Crystal, Symmetry, Theory, Result
BaBiIO6, P312, r²SCAN+SOC, spin-splitting energy ΔE (VB) 5 meV; spin-splitting energy ΔE (CB) 220 meV
Ba3Bi2O, Pbam, r²SCAN+SOC, spin-splitting energy ΔE (VB) 0.00 meV; valence-band linear Rashba/Dresselhaus spin-splitting coefficient 0.00 eV Å; spin-splitting energy ΔE (CB) 0.00 meV; conduction-band spin-splitting coefficient α 0.00 eV Å
Fr2NaAcBr6, "Fm-3m, No. 225", r²SCAN+SOC, spin-splitting energy ΔE (VB) 0.00 meV; valence-band linear Rashba/Dresselhaus spin-splitting coefficient 0.00 eV Å; spin-splitting energy ΔE (CB) 0.00 meV; conduction-band spin-splitting coefficient α 0.00 eV Å
In3ZrF7, "P1, No. 1", r²SCAN+SOC, spin-splitting energy ΔE (VB) 0.00 meV; spin-splitting energy ΔE (CB) 10 meV
In2SnO5, "Pnma, No. 62", r²SCAN+SOC, spin-splitting energy ΔE (VB) 0.00 meV; valence-band linear Rashba/Dresselhaus spin-splitting coefficient 0.00 eV Å; spin-splitting energy ΔE (CB) 0.00 meV; conduction-band spin-splitting coefficient α 0.00 eV Å
SrAgSbTe3, "P21/m, No. 11", r²SCAN+SOC, spin-splitting energy ΔE (VB) 0.00 meV; valence-band linear Rashba/Dresselhaus spin-splitting coefficient 0.00 eV Å; spin-splitting energy ΔE (CB) 0.00 meV; conduction-band spin-splitting coefficient α 0.00 eV Å
Sr4P2BrCl, "P2/m, No. 10", r²SCAN+SOC, spin-splitting energy ΔE (VB) 0.00 meV; valence-band linear Rashba/Dresselhaus spin-splitting coefficient 0.00 eV Å; spin-splitting energy ΔE (CB) 0.00 meV; conduction-band spin-splitting coefficient α 0.00 eV Å
C5H8N4O2, Pca21, r²SCAN+SOC, spin-splitting energy ΔE (VB) 0.00 meV; spin-splitting energy ΔE (CB) 0.00 meV